First-principles data

CdMnC2O6 in R-3 was studied in HSE, where its max abs(m) in Mn atomic spheres equals 4.31 Bohr magnetons.

CoMgAc2O6 in Fm-3m was studied in HSE, where its max abs(m) in Co atomic spheres equals 0.99 Bohr magnetons.

Within HSE, FeRb3F6 in Fm-3m is found to have a max abs(m) in Fe atomic spheres of 4.12 Bohr magnetons.

Within HSE, Rb2AgBrCl3 in Amm2 is found to have a max abs(m) in Ag atomic spheres of 0.36 Bohr magnetons, a max abs(m) in Br atomic spheres of 0.15 Bohr magnetons and a max abs(m) in Cl atomic spheres of 0.12 Bohr magnetons.

FeNiAgF6 in P-31c was studied in HSE, where its max abs(m) in Fe atomic spheres equals 4.12 Bohr magnetons and its max abs(m) in Ni atomic spheres equals 1.76 Bohr magnetons.

Within HSE, Ba2CoF6 in I4/mmm is found to have a max abs(m) in Co atomic spheres of 2.60 Bohr magnetons.

Fe4O5F3 in Pc was studied in HSE, where its max abs(m) in Fe atomic spheres equals 3.97 Bohr magnetons and its max abs(m) in O atomic spheres equals 0.11 Bohr magnetons.

Within HSE, NaCoRuCl6 in C2 is found to have a max abs(m) in Co atomic spheres of 2.68 Bohr magnetons and a max abs(m) in Ru atomic spheres of 0.74 Bohr magnetons.

C4H8Cl2CuN2O4 in C2/c was studied in HSE, where its max abs(m) in Cu atomic spheres equals 0.73 Bohr magnetons.

MnTlSbCl6 in P312 was studied in HSE, where its max abs(m) in Mn atomic spheres equals 4.50 Bohr magnetons.

Within HSE, Ir3CoCa2Ge4 in P-4m2 is found to have a max abs(m) in Co atomic spheres of 1.72 Bohr magnetons.

Within HSE, CrBa3N3 in Cmcm is found to have a max abs(m) in Cr atomic spheres of 0.71 Bohr magnetons.

Within HSE, UYRa2O6 in I4/m is found to have a max abs(m) in U atomic spheres of 0.88 Bohr magnetons.

Within HSE, V3MgY4O12 in P-1 is found to have a max abs(m) in V atomic spheres of 1.50 Bohr magnetons.

TcCs4SiS6 in P1 was studied in HSE, where its max abs(m) in Tc atomic spheres equals 0.57 Bohr magnetons.

Within HSE, Ag3NaCs4F12 in I4/mmm is found to have a max abs(m) in Ag atomic spheres of 0.94 Bohr magnetons and a max abs(m) in F atomic spheres of 0.16 Bohr magnetons.

CsZnVCl6 in C2 was studied in HSE, where its max abs(m) in V atomic spheres equals 1.75 Bohr magnetons.

Within HSE, MnVP2O8 in P21/m is found to have a max abs(m) in Mn atomic spheres of 4.13 Bohr magnetons and a max abs(m) in V atomic spheres of 0.83 Bohr magnetons.

Within HSE, CaNiP2O7 in P-1 is found to have a max abs(m) in Ni atomic spheres of 1.75 Bohr magnetons.

C16H12CuN8 in C2/c was studied in HSE, where its max abs(m) in Cu atomic spheres equals 0.75 Bohr magnetons.

Within HSE, TaRb2Br6 in Fm-3m is found to have a max abs(m) in Ta atomic spheres of 0.62 Bohr magnetons.

Within HSE, AuFeI4 in I-4 is found to have a max abs(m) in Fe atomic spheres of 3.86 Bohr magnetons and a max abs(m) in I atomic spheres of 0.11 Bohr magnetons.

Within HSE, MnCaSr2O6 in Pm is found to have a max abs(m) in Mn atomic spheres of 2.51 Bohr magnetons and a max abs(m) in O atomic spheres of 0.47 Bohr magnetons.

Within HSE, CoMg2Na3O6 in C2/m is found to have a max abs(m) in Co atomic spheres of 2.00 Bohr magnetons.

Co2AgF12 in P-1 was studied in HSE, where its max abs(m) in Co atomic spheres equals 3.25 Bohr magnetons, its max abs(m) in F atomic spheres equals 0.40 Bohr magnetons and its max abs(m) in Ag atomic spheres equals 0.37 Bohr magnetons.

Within HSE, Rb4O6 in Fdd2 is found to have a max abs(m) in O atomic spheres of 0.27 Bohr magnetons.

Within HSE, CrAg2Rb3Br9 in P-3m1 is found to have a max abs(m) in Cr atomic spheres of 3.01 Bohr magnetons, a max abs(m) in Br atomic spheres of 0.15 Bohr magnetons and a max abs(m) in Ag atomic spheres of 0.13 Bohr magnetons.

Within HSE, C26H16CuN4O4 in P-1 is found to have a max abs(m) in Cu atomic spheres of 0.72 Bohr magnetons.

LiCoFeO4 in Imma was studied in HSE, where its max abs(m) in Fe atomic spheres equals 1.89 Bohr magnetons.

Within HSE, AgAl3(BO3)4 in R32 is found to have a max abs(m) in Ag atomic spheres of 0.62 Bohr magnetons and a max abs(m) in O atomic spheres of 0.16 Bohr magnetons.

Cu2MnF8 in I-42m was studied in HSE, where its max abs(m) in Mn atomic spheres equals 3.69 Bohr magnetons and its max abs(m) in Cu atomic spheres equals 1.16 Bohr magnetons.

Ag7SiF12 in R-3 was studied in HSE, where its max abs(m) in Ag atomic spheres equals 0.11 Bohr magnetons.